At the r2SCAN level, PdBaNaH3 (#194) shows a Pd–H nearest-neighbor distance of 1.73 Å, a Na–H nearest-neighbor distance of 2.33 Å and a Ba–Pd nearest-neighbor distance of 3.03 Å.
According to r2SCAN, AlV4C2 (#63) has a color coordinate L* of 77, an a* of -1, a CIELAB b* of 1 and a CIELAB chroma C* of 1.
At the r2SCAN level, Ta3Nb4In (P4/mmm) shows an elastic stiffness C11 of 259 GPa, an elastic stiffness C12 of 131 GPa, an elastic stiffness C13 of 142 GPa, an elastic stiffness C33 of 237 GPa, an elastic stiffness C44 of 52.2 GPa and an elastic stiffness C66 of 45.9 GPa.
At the r2SCAN shifted to the HSE06 gap level, TiPaScO6 (#163) shows a photon energy hν at the 1 per micron onset of direct absorption of 4.54 eV, a computed optical absorption onset relative to E_g of 0.21 eV, a photon energy hν at the 10 per micron onset of direct absorption of 4.87 eV, an absorption coefficient at 589 nm from direct transitions of 0.00 per μm and a photovoltaic efficiency limit of a 0.5 μm film from direct optical transitions of 0.0 %.
At the HSE06 + spin-orbit coupling level, SnSr2 (#62) shows an intrinsic Seebeck coefficient along the c axis at 300 K of -532 μV/K, an intrinsic Seebeck coefficient along the c axis at 600 K of -416 μV/K and an intrinsic Seebeck coefficient along the c axis at 900 K of -385 μV/K.
At the r2SCAN level, NiAgTe (#129) shows an average atomic basin volume of silver from Bader analysis of 18.6 Å^3, an average atomic basin volume of nickel from Bader analysis of 11.9 Å^3 and an average atomic basin volume of tellurium from Bader analysis of 25.4 Å^3.
According to r2SCAN + spin-orbit coupling, Pd2PtAu (R-3m) has an Au orbital moment for magnetization along the c axis of 0.003 Bohr magnetons and a local orbital moment on Au for spin quantisation along the a axis of 0.008 Bohr magnetons.
According to r2SCAN+rVV10, La0.66Ba0.34O1.33 glass (remark: a learned potential made the glass) has a mean Born effective charge of barium of 2.66 e, a mean Born effective charge of lanthanum of 3.90 e and a mean Born effective charge of oxygen of -2.61 e.
According to r2SCAN, BeNa2S2 (#72) has a mean atomic volume of 18.3 Å3/atom.
According to r2SCAN, AuPt2Ni3 (#123) has a Ni 3d contribution to N(E_F) in states per eV per Ni atom of 1.46, a Pt 5d contribution to N(E_F) in states per eV per Pt atom of 0.60 and an Au 5d contribution to N(E_F) in states per eV per Au atom of 0.16.
At the r2SCAN+U shifted to the HSE06 gap level, Mn3Ti3Sn2O16 (Cm) shows a n_∞ of 2.23, a high-frequency dielectric constant of 4.98, a real part of the complex refractive index at 589 nm of 2.33, a birefringence in the long-wavelength limit of 0.183, a Δn at 589 nm of 0.213 and a reciprocal dispersive power of 17.
According to r2SCAN, Zr2Mo (Fd-3m) has a Zr 4d contribution to N(E_F) in states per eV per Zr atom of 0.70 and a Mo 4d contribution to N(E_F) in states per eV per Mo atom of 0.78.
At the r2SCAN+U level, MoTiNiO6 (#113) shows a density of 5.19 g/cc and a formation energy with respect to competing phases of 42 meV per atom.
At the r2SCAN with HSE06 band edges level, a Zn vacancy (VZn) in 6H-ZnS (2b position, (x, y, z) = (1/3, 2/3, 0.83), growth chemical potentials giving the defect its lowest E_form) (remark: further charges may be stable) shows a defect formation energy at mid-gap of 1.08 eV.
At the PBEsol level, ordered MgAl0.5Ga0.5AsO (#7) shows an electron effective mass of 0.17 m₀.
At the r2SCAN level, Co2NpGe2 (#139) shows a Np-projected spin moment magnitude from a calculation with spin-orbit coupling of 3.44 Bohr magnetons and a Co-projected spin moment magnitude from a calculation with spin-orbit coupling of 1.08 Bohr magnetons.
According to r2SCAN+rVV10, Ho2Cs3Br9 (#167) has a ⟨q_Bader⟩(Cs) of 0.87 e, a ⟨q_Bader⟩(Ho) of 2.00 e and a ⟨q_Bader⟩(Br) of -0.73 e.
According to r2SCAN+U, MnNa2P2O7 (#1) has a mean atomic volume of 12.6 Å3/atom.
According to PBEsol+DMFT, Zn substituting for Co (next to 11 Co and 1 Ga) in Co8Ga (I4/mmm) (6.25% Zn) has a maximum long-time d-shell magnetic moment in the paramagnetic phase of 0.690 Bohr magnetons and a maximum instantaneous local moment of a d shell of 1.573 Bohr magnetons.
As measured, BiYTe3 (Bi2Te2S type, R-3m) has a density of 6.7 g/cm³ (X-ray density). At the r2SCAN+rVV10 level, BiYTe3 (#160) shows an E above hull of 26 meV per atom, an E_coh of 3.83 eV atom⁻¹, a density of 6.55 g/cc and a formation enthalpy with spin-orbit coupling of -0.911 eV atom⁻¹.
According to r2SCAN, Ta4C2SbP (#187) has a V_zz at the C nucleus of 0.27 ×10²¹ V/m², a η_Q(C) of 0.00, a V_zz at the Sb nucleus of -10.9 ×10²¹ V/m², a η_Q(Sb) of 0.00, a Sb quadrupolar coupling magnitude of 143 MHz and a maximum antimony nuclear quadrupole resonance (NQR) frequency of 43.0 MHz.
According to r2SCAN, Cr3V2Si3 (#72) has a shear modulus of 115 GPa and an E-modulus of 262 GPa.
At the r2SCAN+rVV10 level, FeBr2 (#164) shows a computed bandgap energy of 0.79 eV.
At the r2SCAN with HSE06 band edges level, Y on the Ca site (YCa) in PdCaP2O7 (#74) (at the chemical potential limit most favorable to the defect) shows a defect formation energy at mid-gap of 1.20 eV.
According to HSE06, BaCaSi (Pnma) has a ΔH_f of -0.47 eV atom⁻¹.
According to r2SCAN+rVV10, an AlGaAs2(001) [zincblende (100)]/MgGeP2(001) junction has a shortest interfacial contact distance of 2.38 Å.
According to r2SCAN, IrNb3P6O24 (#146) has an E above hull of 0.0 meV per atom, an E_coh of 5.81 eV atom⁻¹, a density of 3.64 g/cc and a formation enthalpy with spin-orbit coupling of -2.431 eV atom⁻¹.
According to PBEsol, W3V3Ge2 (10-10) (#155) (film thickness 7.9 Å) has a surface energy per unit area of 2.88 J/m^2.
According to optB88-vdW, AlCoRuNb (#216) has a near-Fermi-level density of states (DOS, window half-width ≈ 0.4 eV) of 0.672 states/eV per atom, an electron spin polarization in an energy window around E_F of 39.24 % and a largest local magnetic moment (spin contribution) of 0.770 Bohr magnetons.
At the r2SCAN level, AgMg3Y (#11) shows an interband ε_2 at 3 eV of 8.6 and an interband ε_2 at 5 eV of 2.5.
According to HSE06, YCoNiGe2 (I-4m2) has a computed bandgap energy of 0.00 eV.
According to HSE06 + spin-orbit coupling, conduction-band electrons in ordered Hg0.4Cd0.6Se0.2S0.8 (#119) has a thermopower at 900 K for a doping level of 1e+18 cm⁻³ of -369 μV/K, a thermopower at 900 K for a doping level of 1e+19 cm⁻³ of -186 μV/K and a thermopower at 900 K for a doping level of 1e+20 cm⁻³ of -62 μV/K.